We ran HSE06 on the Se(P) defect in CoSb2-type rhodium diphosphide (crystallographic site 4e, x/a = 0.34, y/b = 0.62, z/c = 0.13) (remark: further charges may be stable) and found that its E(+1/0) - E_VBM is 0.78 eV and its E_CBM - E(+1/0) is 0.04 eV.

When the Ti(Al)–C(Al) pair in α-aluminum oxide is calculated with HSE06 (remark: C_Al–Ti_Al(-3) has rearranged away from the named sites; C_Al–Ti_Al(-4) has rearranged away from the named sites; the host may rearrange around C_Al–Ti_Al(-4)), the E(-3/-4) - E_VBM is 6.45 eV and the E_CBM - E(-3/-4) is 1.65 eV.